r2SCAN+rVV10 run on NaPt₄Be₂As₂ (P4/mmm) finished: magnetic moment = 0.00 μB per formula unit
optB88-vdW run on MnRh₅In₄ (P4/mmm) finished: magnetic moment per formula unit = 4.50 μB
r2SCAN run on Rh₂Ni (P3̄m1) (remark: another spin order may be lower) finished: magnetic moment per formula unit = 1.44 μB
r2SCAN+rVV10 run on NbPdSi (Pnma) finished: total spin moment per formula unit = 0.00 μB